We ran r2SCAN+rVV10 on orthorhombic PdAgC<sub>4</sub>N<sub>4</sub> (Cmcm) and found that its energy of formation is 0.6 eV/atom.
When tetragonal Pt<sub>2</sub>Ni<sub>3</sub> (I4/mmm) (cell parameters taken from Pt<sub>2</sub>Ag<sub>3</sub>) is calculated with PBEsol+DMFT, the largest lasting moment of a d shell in the paramagnet is 0.777 μB and the largest instantaneous moment of a d shell is 1.082 μB.